DFT results

compound	space group	theory	result
ZrAuSn2	P4/nmm	r2SCAN meta-GGA	average Zr Bader charge 1.39 e; average Au Bader charge -0.74 e; average Sn Bader charge -0.32 e
tetragonal La4ScGa5	P4/mmm, #123	r2SCAN meta-GGA	average La Bader charge 1.18 e; average Sc Bader charge 1.42 e; average Ga Bader charge -1.23 e
rhombohedral WRu4Ga3	R-3m, #166	r2SCAN meta-GGA	average W Bader charge 0.99 e; average Ru Bader charge -0.64 e; average Ga Bader charge 0.52 e
Ag2CuGeSe4	I-4	r2SCAN meta-GGA	average Ag Bader charge 0.35 e; average Cu Bader charge 0.48 e; average Ge Bader charge 0.98 e; average Se Bader charge -0.54 e
La4P2TeSe	P2/m	r2SCAN+rVV10	average La Bader charge 1.62 e; average P Bader charge -1.86 e; average Te Bader charge -1.34 e; average Se Bader charge -1.41 e
orthorhombic Ti3Pd4Au	Pmma, #51	r2SCAN meta-GGA	average Ti Bader charge 1.35 e; average Pd Bader charge -0.85 e; average Au Bader charge -0.66 e
tetragonal TlBiSnCl6	P4_2nm, #102	r2SCAN+rVV10	average Tl Bader charge 0.77 e; average Bi Bader charge 1.76 e; average Sn Bader charge 1.39 e; average Cl Bader charge -0.65 e
Sc6Pt13In4	Im-3m	r2SCAN meta-GGA	average Sc Bader charge 1.69 e; average Pt Bader charge -0.96 e; average In Bader charge 0.58 e
IrIn5	I4/mcm	r2SCAN meta-GGA	average Ir Bader charge -1.29 e; average In Bader charge 0.26 e
MgIn3Ga3	R-3	r2SCAN meta-GGA	average Mg Bader charge 1.48 e; average In Bader charge -0.18 e; average Ga Bader charge -0.32 e
triclinic Ba3Te4O11	P-1, #2	r2SCAN meta-GGA	average Ba Bader charge 1.66 e; average Te Bader charge 2.27 e; average O Bader charge -1.28 e
monoclinic Ba3In4Ge2	C2/m, #12	r2SCAN meta-GGA	average Ba Bader charge 1.25 e; average In Bader charge -0.42 e; average Ge Bader charge -1.03 e
Sr2BiSbO6	Pn-3	r2SCAN meta-GGA	average Sr Bader charge 1.65 e; average Bi Bader charge 1.98 e; average Sb Bader charge 3.02 e; average O Bader charge -1.38 e
Tl2PbMnO6	R3	r2SCAN meta-GGA	average Tl Bader charge 1.56 e; average Pb Bader charge 1.44 e; average Mn Bader charge 1.98 e; average O Bader charge -1.09 e
monoclinic Y3Ni4Al2	C2/m, #12	r2SCAN meta-GGA	average Y Bader charge 1.57 e; average Ni Bader charge -1.70 e; average Al Bader charge 1.04 e
Ca3ZnIn2	Cmmm	r2SCAN meta-GGA	average Ca Bader charge 1.30 e; average Zn Bader charge -1.26 e; average In Bader charge -1.33 e
rhombohedral YNi2SbO6	R3, #146	r2SCAN+U	average Y Bader charge 2.27 e; average Ni Bader charge 1.31 e; average Sb Bader charge 3.03 e; average O Bader charge -1.32 e
tetragonal HfMnRhPt	I-4m2, #119	r2SCAN meta-GGA	average Hf Bader charge 1.82 e; average Mn Bader charge 0.82 e; average Rh Bader charge -1.05 e; average Pt Bader charge -1.59 e
monoclinic AgIn5Te8	C2, #5	r2SCAN+rVV10	average Ag Bader charge 0.11 e; average In Bader charge 0.80 e; average Te Bader charge -0.51 e
CoPSe	Pbca	r2SCAN meta-GGA	average Co Bader charge 0.36 e; average P Bader charge 0.00 e; average Se Bader charge -0.36 e
orthorhombic SrCaZnBi2	Cmc2_1, #36	r2SCAN+rVV10	average Sr Bader charge 1.41 e; average Ca Bader charge 1.36 e; average Zn Bader charge 0.09 e; average Bi Bader charge -1.43 e
tetragonal BaLaSn	I4/mmm, #139	r2SCAN meta-GGA	average Ba Bader charge 1.18 e; average La Bader charge 0.82 e; average Sn Bader charge -2.00 e
hexagonal Tl3LaTe2O9	P6_3/mmc, #194	r2SCAN meta-GGA	average Tl Bader charge 0.80 e; average La Bader charge 2.26 e; average Te Bader charge 3.35 e; average O Bader charge -1.26 e
cubic Sr4CaTa3O12	Im-3m, #229	r2SCAN meta-GGA	average Sr Bader charge 1.65 e; average Ca Bader charge 1.52 e; average Ta Bader charge 2.86 e; average O Bader charge -1.39 e
tetragonal Sr2Ag3ZnGe4	P-4m2, #115	r2SCAN meta-GGA	average Sr Bader charge 1.41 e; average Ag Bader charge -0.44 e; average Zn Bader charge 0.15 e; average Ge Bader charge -0.41 e
tetragonal Hf5Mn4Pd	P4/mmm, #123	r2SCAN meta-GGA	average Hf Bader charge 1.10 e; average Mn Bader charge -1.02 e; average Pd Bader charge -1.41 e
tetragonal PrRu2Si2	I4/mmm, #139	r2SCAN meta-GGA	average Pr Bader charge 1.64 e; average Ru Bader charge -1.04 e; average Si Bader charge 0.22 e
tetragonal Ca2AgAu4Ga3	P-4m2, #115	r2SCAN meta-GGA	average Ca Bader charge 1.48 e; average Ag Bader charge -0.10 e; average Au Bader charge -0.98 e; average Ga Bader charge 0.35 e
TlCr(SeO4)2	P-3	r2SCAN meta-GGA	average Tl Bader charge 0.87 e; average Cr Bader charge 1.97 e; average Se Bader charge 2.99 e; average O Bader charge -1.10 e
monoclinic Pb2NbO2(SeO3)2Br	P2_1, #4	r2SCAN meta-GGA	average Pb Bader charge 1.46 e; average Nb Bader charge 2.85 e; average Se Bader charge 2.05 e; average Br Bader charge -0.64 e; average O Bader charge -1.16 e
triclinic AgHg3Cl8	P-1, #2	r2SCAN+rVV10	average Ag Bader charge 0.85 e; average Hg Bader charge 0.92 e; average Cl Bader charge -0.45 e
monoclinic Tl2(SeH)I	P2_1/m, #11	r2SCAN+rVV10	average Tl Bader charge 0.56 e; average H Bader charge -0.10 e; average Se Bader charge -0.43 e; average I Bader charge -0.59 e